| Formula | Symmetry | Theory | Result |
|---|---|---|---|
| HfTaC2 | Pmmn | PET-OMAD-S (machine-learned potential) | cell volume V (Z = 2) 92.06 Å³; volume per atom 11.51 Å³ |
| tetragonal YB2 | I4/mmm, No. 139 | DFT-PBE | volume of the unit cell 93.41 Å³; number of formula units Z 2 |
| rhombohedral Nb2B | R3m, No. 160 | DFT-PBEsol | cell volume (hexagonal axes, Z = 6) 250.6 Å³ |
| monoclinic La2Ni5B4 | C2/m, No. 12 | DFT-r2SCAN | unit cell volume 277.9 Å³; number of atoms in the cell 22; volume per atom 12.63 Å³ |
| orthorhombic VW2MoSe8 | Imm2, No. 44 | r²SCAN+D3(BJ) | unit-cell volume (Z = 2) 487.5 Å³ |
| orthorhombic ZrGeO4 | Cmmm, No. 65 | rigid-ion Morse (force field) | unit cell volume 132.7 Å³; number of atoms in the cell 12 |
| tetragonal MgHg2Zn2Se5 | I-4m2, No. 119 | PET-OMAD-S (machine-learned potential) | volume of the unit cell 510.6 Å³; number of formula units Z 2; volume per atom 25.53 Å³ |
| orthorhombic ZrFeGe2 | Pbam, No. 55 | DFT-r2SCAN | unit cell volume (Z = 12) 762.2 Å³ |